Calculated properties

rhombohedral YPu3O8 [R-3m] was studied in r²SCAN+U, where its calculated E_g equals 0.0 eV.
tetragonal KTbTe4 [P4/nbm] was studied in HSE06 (remark: 4f levels left out), where its calculated E_g equals 0.7 eV.
tetragonal ZnGaAlTe4 [I-4] was studied in GW (G0W0 from r²SCAN), where its calculated E_g equals 2.3 eV.
Within HSE06, CuZn2GaS4 [Cm] is found to have a calculated E_g of 1.7 eV.
Within HSE06, tetragonal InGaAl2N4 [P-42m] (+0.8% equibiaxial strain in (110)) is found to have a calculated E_g of 3.0 eV.
Within LDA, orthorhombic germanium ditelluride [Pbcn] ([100]–[001] shear strain: +4.5%) is found to have a calculated E_g of 0.0 eV. In the lab, GeTe2 (phase not stated) shows an optical gap of 0.81 eV (film, annealed at 160 °C, partly crystallised, Tauc plot).
trigonal AcB12H12 [P31c] was studied in HSE06, where its calculated E_g equals 0.0 eV.
triclinic C14H12Cl6Si2 [P-1] was studied in HSE06, where its calculated E_g equals 5.1 eV.
cubic tristrontium silicate [P-43m] was studied in M05, where its calculated E_g equals 5.7 eV.
Within HSE06, monoclinic BaYBr5 [C2/c] is found to have a calculated E_g of 4.6 eV.
tetragonal LiGdCr2O8 [I-4m2] was studied in HSE06, where its calculated E_g equals 3.5 eV.
rhombohedral Na2PbCdCl6 [R3] was studied in r²SCAN+rVV10, where its calculated E_g equals 3.9 eV.